DFT results

[HSE06 hybrid DFT] Ag4TiGeS6 (P1): cell volume (Z = 1) = 273.2 Å³
[MACE-MPA-0 (machine-learned potential)] orthorhombic Co3FeCe2P4 (C222): volume of the conventional unit cell = 284.1 Å³, number of atoms in the cell = 20
[DFT-LDA] orthorhombic Al4WTi (Amm2): conventional cell volume (12 atoms) = 177.4 Å³
[r²SCAN+SOC] tetragonal GaSc2Si2 (P4/mbm): unit-cell volume (10 atoms) = 173.1 Å³
[r²SCAN+rVV10] trigonal ScCuTe2 (P3m1): unit-cell volume = 102.2 Å³, number of formula units Z = 1, volume per atom = 25.56 Å³
[DFT (PBEsol)] InGa4As2P3 (R3m): volume of the conventional unit cell (hexagonal axes) = 664.6 Å³, number of atoms in the cell = 30, volume per atom = 22.15 Å³
[r²SCAN+rVV10] triclinic C6H13N3O2S (P-1): unit cell volume = 436.5 Å³, number of atoms in the cell = 50
[PBE+U] orthorhombic Co3CsF10 (Pma2): unit cell volume = 376.6 Å³, number of atoms in the cell = 28